formula & space group & theory & conventional cell volume (Z = 2) [Å³] & volume per atom [Å³] \\
\hline
monoclinic vanadium tantalum carbide V2Ta3C5 & C2/m & GGA-PBE & 209.9 & 10.49 \\